{"compound": "Hf2WSi2", "space_group": "P4/mbm", "method": "DFT-HSE06", "cell volume [Å³]": 165.2, "number of atoms in the cell": 10}
{"compound": "Ag3 La1 Mg3 Y2", "space_group": "Amm2, no. 38", "method": "SevenNet-l3i5 (machine-learned potential)", "cell volume [Å³]": 445.7, "number of formula units Z": 2, "volume per atom [Å³]": 24.76}
{"compound": "Ag13 Mg3", "space_group": "P4mm, no. 99", "method": "DFT-PBEsol", "cell volume [Å³]": 269.5, "number of formula units Z": 1, "volume per atom [Å³]": 16.84}
{"compound": "Ta6NbMo5", "space_group": "Immm", "method": "MACE-MPA-0 (machine-learned potential)", "cell volume (24 atoms) [Å³]": 410.4, "volume per atom [Å³]": 17.10}
{"compound": "Ag2 Al9 Cu1", "space_group": "P-3m1, no. 164", "method": "WC", "cell volume (12 atoms) [Å³]": 191.8, "volume per atom [Å³]": 15.98}
{"compound": "C2 Ga1 Sn1 V4", "space_group": "P-6m2, no. 187", "method": "r2SCAN+SOC", "cell volume (Z = 1) [Å³]": 100.4, "volume per atom [Å³]": 12.54}
{"compound": "La1 Se2", "space_group": "Immm, no. 71", "method": "r2SCAN+SOC", "cell volume (Z = 4) [Å³]": 357.7, "volume per atom [Å³]": 29.81}
{"compound": "Pt4AlGe3", "space_group": "Pm", "method": "DFT-HSE06", "cell volume (Z = 1) [Å³]": 128.0}
{"compound": "Mo1 N3 Ti1 V1", "space_group": "Imm2, no. 44", "method": "DFT (LDA)", "cell volume (12 atoms) [Å³]": 109.2, "volume per atom [Å³]": 9.101}
{"compound": "Cd1 S1 Se1 Zn1", "space_group": "R3m, no. 160", "method": "DFT-r2SCAN", "cell volume (hexagonal axes) [Å³]": 576.3, "number of formula units Z": 6, "volume per atom [Å³]": 24.01}
{"compound": "Ga2 Hf3 In1 Ir3 Mg3", "space_group": "Imm2, no. 44", "method": "DFT-PBEsol", "cell volume (24 atoms) [Å³]": 395.3, "volume per atom [Å³]": 16.47}
{"compound": "C20H18", "space_group": "C2, no. 5", "method": "r2SCAN+D3(BJ)", "cell volume (76 atoms) [Å³]": 662.8}
{"compound": "N8 Na4 Nb1 Pa3", "space_group": "R-3m, no. 166", "method": "DFT-r2SCAN", "cell volume (hexagonal axes, 48 atoms) [Å³]": 701.3}
{"compound": "C1 N2 Nb2 Zr1", "space_group": "I4/mmm, no. 139", "method": "r2SCAN+D3(BJ)+SOC", "cell volume (Z = 2) [Å³]": 135.7, "volume per atom [Å³]": 11.31}
{"compound": "C6H8O6", "space_group": "P2_1, no. 4", "method": "r2SCAN+rVV10", "cell volume [Å³]": 312.8, "number of formula units Z": 2}
{"compound": "Hf1 Mo1 Ta4", "space_group": "P-1, no. 2", "method": "DFT-r2SCAN", "cell volume (6 atoms) [Å³]": 109.3}
{"compound": "Hf1 Ir7", "space_group": "Fm-3m, no. 225", "method": "DFT-r2SCAN", "cell volume (Z = 4) [Å³]": 473.0}
{"compound": "C4 Co1 O4 Rb1", "space_group": "I-4, no. 82", "method": "DFT-HSE06", "cell volume [Å³]": 379.2, "number of atoms in the cell": 20}
{"compound": "C4 Hf1 Nb3", "space_group": "Pm-3m, no. 221", "method": "DFT-r2SCAN", "cell volume [Å³]": 92.24, "number of atoms in the cell": 8}
{"compound": "Al7 K2 P9 Zn2", "space_group": "Imm2, no. 44", "method": "r2SCAN+rVV10", "cell volume (40 atoms) [Å³]": 861.2}
{"compound": "Ga1 Na3 O8 P2", "space_group": "P-1, no. 2", "method": "DFT-r2SCAN", "cell volume (56 atoms) [Å³]": 678.7}
{"compound": "Bi5 Ge1 Pt3", "space_group": "P31m, no. 157", "method": "r2SCAN+rVV10", "cell volume [Å³]": 222.2, "number of formula units Z": 1}
{"compound": "Al3 As1 Bi3 In1", "space_group": "Cm, no. 8", "method": "DFT-PBEsol", "cell volume [Å³]": 491.7, "number of formula units Z": 2, "volume per atom [Å³]": 30.73}
{"compound": "ScHfN2", "space_group": "P4/mmm", "method": "DFT-r2SCAN", "cell volume [Å³]": 45.68, "number of atoms in the cell": 4}
{"compound": "wolframite-type NiMoO4", "space_group": "P2/c, no. 13", "method": "DFT-r2SCAN", "cell volume [Å³]": 126.1, "number of formula units Z": 2}
{"compound": "La6 Mn1 S14 Sn2", "space_group": "P3, no. 143", "method": "DFT-r2SCAN", "cell volume (23 atoms) [Å³]": 562.6}
{"compound": "ordered PbZnS1.5Te0.5", "space_group": "P3m1, no. 156", "method": "MACE-MPA-0 (machine-learned potential)", "cell volume [Å³]": 228.6, "number of atoms in the cell": 8, "volume per atom [Å³]": 28.57}
{"compound": "Ce1 Na2 O3", "space_group": "C2/m, no. 12", "method": "r2SCAN+rVV10", "cell volume [Å³]": 336.5, "number of formula units Z": 4}
{"compound": "Br4 In1 Li1", "space_group": "Cmmm, no. 65", "method": "PBE+D3(BJ)", "cell volume [Å³]": 329.3, "number of formula units Z": 2}
{"compound": "Cu4 Fe1 S4", "space_group": "I-42m, no. 121", "method": "DFT-HSE06", "cell volume (18 atoms) [Å³]": 309.7}
{"compound": "S8 Sn1 Zr3", "space_group": "C2/m, no. 12", "method": "HSE06+D3(BJ)", "cell volume (24 atoms) [Å³]": 517.1}
{"compound": "BeAl2Te4", "space_group": "I-42m", "method": "HSE06+D3", "cell volume [Å³]": 382.8, "number of formula units Z": 2, "volume per atom [Å³]": 27.34}